First-principles data

Na5InS4 (P21/m) by DFT (r2SCAN) => unit cell volume 464.0 Å³, number of atoms in the cell 20
TiIrCoNi (Pmmm) by DFT (PBE) => unit cell volume (Z = 1) 50.74 Å³, volume per atom 12.69 Å³